DFT results

GaIn$_5$As$_3$Sb$_3$ (space group Pm, monoclinic)
functional: PET-MAD-S 1.6 (machine-learned potential)
unit cell volume (Z = 1): 366.9 Å³